Simulation summary

SrTiPt2In (I-4m2, no. 119), on the lattice of SrTiPt2Al | DFT (PBEsol) | density of states within about 0.2 eV of the Fermi level 0.987 states/eV per atom
ordered RhCd0.5Zn1.5 (Cmmm, no. 65) | DFT (PBEsol) | density of states within about 0.2 eV of the Fermi level 0.319 states/eV per atom | shear modulus (Hill average) 59.05 GPa | Young's modulus (Hill average) 156.9 GPa | Poisson's ratio (Hill average) 0.328 | longitudinal speed of sound in a polycrystal 4.800 km/s | transverse speed of sound in a polycrystal 2.427 km/s
WNi4 (I4/m, no. 87), +2.4% uniaxial strain along [110] | r2SCAN meta-GGA | density of states within about 0.2 eV of the Fermi level 0.847 states/eV per atom | energy relative to the unstrained cell 4.398 meV/atom | uniaxial stress, positive in tension 5.406 GPa
YZn2Ge (P4/mmm, no. 123) | r²SCAN+rVV10 | density of states within about 0.2 eV of the Fermi level 0.264 states/eV per atom | mean Fermi velocity 9.718 10⁵ m/s
ordered W0.5Mo1.5Nb (Amm2, no. 38) | r²SCAN+SOC | density of states within about 0.2 eV of the Fermi level 0.483 states/eV per atom
WRu3Cu2 (P4/mmm, no. 123), on the lattice of WPt3Cu2 | r²SCAN+SOC | density of states within about 0.2 eV of the Fermi level 1.406 states/eV per atom
LaNiAs (I4_1md, no. 109) | rev-vdW-DF2 | density of states within about 0.2 eV of the Fermi level 0.558 states/eV per atom
AlB2-type YSi2, +1.2% uniaxial strain along [1-100] | HISS | density of states within about 0.2 eV of the Fermi level 0.536 states/eV per atom | mean Fermi velocity 7.242 10⁵ m/s | uniaxial stress, positive in tension -1.488 GPa
RhNi4 (I4/m, no. 87) | r2SCAN meta-GGA | density of states within about 0.2 eV of the Fermi level 1.067 states/eV per atom | spin polarisation near the Fermi level -73.42 % | largest spin moment on one atom 0.845 μB
YHf2N3 (P-3m1, no. 164) | HSE06 hybrid DFT | density of states within about 0.2 eV of the Fermi level 0.211 states/eV per atom
YCuP2 (I-4m2, no. 119) | HSE06 hybrid DFT | density of states within about 0.2 eV of the Fermi level 0.167 states/eV per atom
Ti2Ta3Nb3 (Immm) | DFT-LDA | density of states within about 0.2 eV of the Fermi level 1.514 states/eV per atom